r2SCAN meta-GGA run on YAu2Si2 [I4/mmm] finished: Tc (μ* = 0.10) = 0.41 K, Tc (μ* = 0.16) = 0.00 K
PBEsol+SOC run on WRu3 [P63/mmc] finished: Tc (μ* = 0.10) = 7.8 K, Tc (μ* = 0.16) = 4.1 K
PBEsol+SOC run on WNiP2 [P63/mmc] finished: Tc (μ* = 0.10) = 0.00 K, Tc (μ* = 0.16) = 0.00 K
r2SCAN meta-GGA run on Rh2B [Pnma] finished: Tc (μ* = 0.10) = 2.9 K, Tc (μ* = 0.16) = 1.1 K
r2SCAN meta-GGA run on Sc3SiS2 [Immm] finished: Tc (μ* = 0.10) = 0.00 K, Tc (μ* = 0.16) = 0.00 K
r2SCAN meta-GGA run on Zr2Ag [I4/mmm] finished: Tc (μ* = 0.10) = 0.19 K, Tc (μ* = 0.16) = 0.00 K
r2SCAN meta-GGA run on NbH [Cccm] finished: Tc (μ* = 0.10) = 0.15 K, Tc (μ* = 0.16) = 0.00 K
PBEsol+SOC run on Ba3Ir4Sn4 [I-43m] finished: Tc (μ* = 0.10) = 0.65 K, Tc (μ* = 0.16) = 0.11 K
PBEsol+SOC run on ThRh [Cmcm] finished: Tc (μ* = 0.10) = 0.20 K, Tc (μ* = 0.16) = 0.00 K
r2SCAN meta-GGA run on KC8 [Fddd] finished: Tc (μ* = 0.10) = 3.4 K, Tc (μ* = 0.16) = 0.52 K
PBEsol+SOC run on YAuAl3 [I4mm] finished: Tc (μ* = 0.10) = 0.00 K, Tc (μ* = 0.16) = 0.00 K